Computed values

Q: What does r²SCAN give for Re₃As₇ (space group No. 229)?
A: The dν/dP of the highest-wavenumber mode is 2.5 cm-1/GPa, the mode Grüneisen parameter γ of the highest optical phonon is 1.60, the minimum mode Grüneisen parameter for frequencies at or above 50 cm-1 is 0.1 and the bulk modulus (K) is 172 GPa.

Q: What does r²SCAN give for clathrate-I Au₃Ba₄Si₂₀?
A: The dν/dP of the highest-wavenumber mode is 7.6 cm-1/GPa, the mode Grüneisen parameter γ of the highest optical phonon is 1.50, the minimum mode Grüneisen parameter for frequencies at or above 50 cm-1 is -0.16 and the bulk modulus (K) is 85 GPa.

Task: estimate the r²SCAN result for AlGa₂Ag₃Se₆ (space group No. 82).
Answer: dν/dP of the highest-wavenumber mode 6.6 cm-1/GPa, mode Grüneisen parameter γ of the highest optical phonon 1.07, minimum mode Grüneisen parameter for frequencies at or above 50 cm-1 -0.3 and bulk modulus (K) 58 GPa

Q: What does r²SCAN give for V₅Ge₃ (space group No. 193)?
A: The dν/dP of the highest-wavenumber mode is 4.8 cm-1/GPa, the mode Grüneisen parameter γ of the highest optical phonon is 1.69 and the bulk modulus (K) is 121 GPa.

Task: estimate the r²SCAN result for GaRhY (space group No. 62).
Answer: dν/dP of the highest-wavenumber mode 3.1 cm-1/GPa, mode Grüneisen parameter γ of the highest optical phonon 1.82, minimum mode Grüneisen parameter for frequencies at or above 50 cm-1 0.6 and bulk modulus (K) 117 GPa

Task: estimate the r²SCAN result for In₂BiSbO₈ (space group No. 65).
Answer: dν/dP of the highest-wavenumber mode 6.7 cm-1/GPa, mode Grüneisen parameter γ of the highest optical phonon 1.50, minimum mode Grüneisen parameter for frequencies at or above 50 cm-1 -8.4 and bulk modulus (K) 166 GPa